Simulation summary

We ran r²SCAN on ZrCu2Hg in Fm-3m, No. 225 (lattice fixed to that of ZrCu2Zn) and found that its average nearest-neighbor distance is 2.668 angstrom and its average Hg-site bond length (8 nearest neighbors) is 2.668 angstrom.
When Tm15S22 in C2/m is calculated with r²SCAN (remark: metallic, and in good metals electrons carry most of the heat), the B/G ratio is 2.23, the longitudinal elastic wave velocity (vl) is 4.49 km/s, the transverse speed of sound is 2.38 km/s, the vm is 2.66 km/s, the characteristic Debye temperature Θ is 282 K and the κ_min is 0.65 W/m·K.